First-principles data

crystal, space group, case, method, remark, ΔEf [eV/atom], observed
Br5 Cl1 V2, P1, -, r2SCAN+U+rVV10, -, -1.08, -
Zn4SbAsI2, I-42m, -, r2SCAN+rVV10, -, -0.30, -
Ni1 Pb3 Zr5, P63/mcm, -, r2SCAN, -, -0.42, -
Cs2 S2 Zn1, Ibam, -, r2SCAN+rVV10, -, -1.29, -
F4 H8 N2 O1 V1, Pna21, -, r2SCAN+U+rVV10, -, -1.46, -
NaBi2TaO6, R3, R3 order with 50% unlike pairs, PBEsol, -, -1.95, -
Ca2 Sn9 Y1, P4/mmm, -, r2SCAN, -, -0.38, -
Cu3 Pt1 Ta2, R-3m, -, r2SCAN+SOC, -, -0.09, -
Al1 Ga1 H2 Pb2 Sn2, P3m1, -, SG4, doubtful: it includes the strain energy of another functional's geometry, 0.18, -
Au1 K1 Si2, P4/mmm, -, HSE06, -, 0.40, -
C5 Ta1 Zr4, I4/m, -, HSE06, -, -0.99, -
La2Ir2O7, Pnnm, -, r2SCAN, -, -2.12, -
C1 Ge1 Ta2, P63/mmc, -, OFR2, -, -0.55, -
As1 Bi1 In4 P1 Sb1, Pm, -, r2SCAN, -, -0.22, -
Al1 Ni7 P2 Sb2, I4/mmm, -, r2SCAN, -, -0.37, -
FePtCu2, I-4m2, -, r2SCAN+rVV10, doubtful: it includes the strain energy of another functional's geometry, -0.12, -
CmSiBO5, P31, -, r2SCAN, -, -3.15, -
Co3 Ge8 Y4, Pmm2, -, r2SCAN, -, -0.63, -
Mo3 S3 Se2 Te1, P3m1, -, PET-OMAD-S+D3(BJ) (machine-learned potential), -, -0.80, -
hafnium tritelluride (HfTe3), P21/m, -, r2SCAN+rVV10, -, -0.73, -
K1 O4 Ru1 Tl1, P-1, -, r2SCAN+rVV10, -, -1.23, -
In3 P1 Te4 Zn1, P1, -, PET-MAD-S 1.6 (machine-learned potential), -, -0.49, -
Mg1 Rh1 Zr2, P4mm, -, r2SCAN, -, -0.42, -
calomel (mercurous chloride), -, -, vdW-DF3-opt2, -, -0.66, formation enthalpy = -63.32 kcal/mol for Hg2Cl2 (298.15 K)